Calculated properties

Within GGA-PBEsol, Co₃Rh₅ in P6₃/mmc, #194 (remark: the magnetic order is undecided) is found to have a largest atomic moment of 1.91 μB, a magnetisation of 0.00 T, a size of the spin polarisation at Fermi level of 0.00 % and a lead of parallel spins over the best other order of -5 meV per magnetic atom.